Simulation summary

Q: What does r²SCAN give for ErTaC2 (R-3m)?
A: The unit cell volume (hexagonal axes) is 152.3 Å³ and the number of atoms in the cell is 12.

Task: estimate the PBEsol result for ScIn2 (P6/mmm).
Answer: cell volume V 66.53 Å³, number of formula units Z 1 and volume per atom 22.18 Å³